First-principles data

Mg4STe3 [Cm] by HSE06 hybrid DFT → volume of the conventional unit cell 489.6 Å³, number of atoms in the cell 16
BaSrBiSbO6 [F-43m] by vdW-DF-cx → cell volume V 636.3 Å³, number of formula units Z 4
Ga3ScC3 [P6_3/mmc] by PET-OMat-S (machine-learned potential) → unit-cell volume 172.2 Å³, number of formula units Z 2, volume per atom 12.30 Å³
MgCs2GeCl6 [Amm2] by r2SCAN meta-GGA → conventional cell volume (Z = 2) 572.6 Å³